DFT results

r²SCAN predicts that CrMn2Fe6 [C2/m, monoclinic] has a site moments (Cr) of -2.94 μB and a site moments (Mn) of 3.26 μB.